DFT results

We ran Stillinger-Weber (force field) on CdHgSe₂ (R3m, No. 160) and found that its unit cell volume (hexagonal axes, 12 atoms) is 335.0 Å³.
We ran r2SCAN meta-GGA on PdAuPtSn2 (P3m1) and found that its unit cell volume is 98.05 Å³ and its number of formula units Z is 1.
We ran MACE-MPA-0 (machine-learned potential) on Ge₄Si (R3m, No. 160) and found that its unit cell volume (hexagonal axes, 30 atoms) is 679.9 Å³.
When Ge2Sc2Se5 (P-3m1) is calculated with r2SCAN+rVV10, the unit cell volume (Z = 1) is 210.5 Å³.
We ran r2SCAN meta-GGA on Zr₃Te (I4̄, No. 82) and found that its unit cell volume (Z = 8) is 735.0 Å³.
When Zn₃CdTe₂Se₂ (Fmm2, No. 42) is calculated with PET-MAD-S 1.6 (machine-learned potential), the unit cell volume is 865.3 Å³ and the number of formula units Z is 4.
We ran r2SCAN meta-GGA on PtPdGe (P4/nmm, No. 129) and found that its unit cell volume (Z = 2) is 92.96 Å³ and its volume per atom is 15.49 Å³.
When Pd₈AgZn₂ (Immm, No. 71) is calculated with PET-OMat-S (machine-learned potential), the unit cell volume is 346.0 Å³ and the number of atoms in the cell is 22.